DFT results

r2SCAN run on rubidium disilicate (Rb2Si2O5) (space group #15) finished: energy above the ground-state hull = 10 meV atom⁻¹, cohesive energy = 5.50 eV/atom, ρ_calc = 3.24 g/cm³ [lab value: Rb2Si2O5 (amorphous): density 3.275 g/cm³]
GW (G0W0@HSE06) run on BaAg6Se4 (space group I4/mmm) finished: quasiparticle weight at the valence band maximum = 0.70, quasiparticle weight at the conduction band minimum = 0.72
r2SCAN+U run on tetragonal bismuth iron oxide finished: ρ_calc = 7.83 g/cm³ [lab value: BiFeO3 (R3c): density 8.4 g/cm³]
r2SCAN run on LaMn7O12 (space group Im-3), (110) surface, ending in 2 O over O finished: work function = 4.67 eV
r2SCAN run on Sr3ReO6 (space group #14) finished: average volume per atom = 14.7 A^3/atom
r2SCAN+rVV10 run on PtGe2(010)/tetragonal MoO2(101) interface finished: work of separation = 1.52 J/m2, shortest interfacial contact distance = 1.92 angstrom
PBEsol run on HfNbCSi (space group #160) finished: electronic density of states near the Fermi level (within about 0.2 eV) = 0.650 states/eV per atom, average band velocity magnitude at EF = 3.678 10⁵ m/s
r2SCAN+rVV10 run on C10H12S4 (space group #2) finished: electron m* at 13° relative to [111] = 2.0 m_e, electron m* at 9° relative to [1−11] = 3.1 m_e, electron m* at 9° relative to [10−1] = 39 m_e
r2SCAN+SOC run on cubic rubidium lead trichloride, electrons in the conduction band finished: Seebeck coefficient α for a doping density of 1e+18/cm³ at 600 K = -378 μV/K, Seebeck coefficient α for a doping density of 1e+19/cm³ at 600 K = -193 μV/K, Seebeck coefficient α for a doping density of 1e+20/cm³ at 600 K = -71 μV/K
r2SCAN run on AgAu2Sc2InO6 (space group #12) finished: modulus of elasticity in shear = 41 GPa, Young modulus = 113 GPa
r2SCAN run on Sc2FeSnC (space group #123) finished: Sc 3d contribution to N(EF) in states per eV per Sc atom = 0.41, Fe 3d contribution to N(EF) in states per eV per Fe atom = 0.42, Sn 5s contribution to N(EF) in states per eV per Sn atom = 0.015, Sn 5p contribution to N(EF) in states per eV per Sn atom = 0.19, C 2p contribution to N(EF) in states per eV per C atom = 0.092
r2SCAN+rVV10 run on YAlTe3 (space group #40) finished: nearest-neighbour Al–Te distance = 2.58 angstrom, nearest-neighbour Y–Te distance = 3.01 angstrom
r2SCAN run on CrB4 (space group Pnnm) finished: linear thermal expansion coefficient αa at room temperature = 6.3 10⁻⁶/K, coefficient of linear thermal expansion (CLTE) parallel to b at room temperature = 3.3 10⁻⁶/K, linear thermal expansion coefficient along the c axis at room temperature = 5.7 10⁻⁶/K
r2SCAN+rVV10 with HSE06 band edges run on ScNbO4(110)/AlSb(110) heterostructure finished: Ev(ScNbO4) - Ev(AlSb) = -3.71 eV, Ec(ScNbO4) - Ec(AlSb) = -0.131 eV
r2SCAN run on Sc2Pt3Cu3 (space group #47) finished: interband ε2 at 3 eV = 18, interband ε2 at 5 eV = 9.6
r2SCAN on a learned potential's paths run on Y3ScIn4 (space group P4/mmm), In migration by the interstitial mechanism, path: the easiest that leads in all three directions finished: Em (3D) = 1.05 eV